Computed values

Task: estimate the r²SCAN result for Ir3PdSi2 (P-4m2).
Answer: total magnetic moment per formula unit 0.00 μB

Task: estimate the GGA-PBEsol result for Mn2Pd3Ni (C2/m) (remark: another spin order may be lower).
Answer: total spin moment 9.08 μB/formula unit

Task: estimate the GGA-PBEsol result for TiMnRu2 (P4/mmm) (remark: other calculations of this phase find no net moment).
Answer: total magnetic moment per formula unit 3.14 μ_B

Q: What does PBE+U give for Ni3Bi4O6F6 (I-43m) (remark: another spin order may be lower)?
A: The total spin moment per formula unit is 1.99 μB.

Task: estimate the vdW-DF2 result for Fe5CoRh2 (I4/mmm).
Answer: total magnetic moment 17.16 μB/formula unit

Q: What does r²SCAN give for ScTi5N4 (Pmmm)?
A: The net magnetic moment is 0.00 μB per formula unit.

Task: estimate the r²SCAN result for Y2Fe2Rh3B4 (Fmmm).
Answer: magnetic moment per formula unit 0.00 μB

Task: estimate the r2SCAN+rVV10 result for ZnGa2SnAs4 (I-4).
Answer: total magnetic moment per formula unit 0.00 μ_B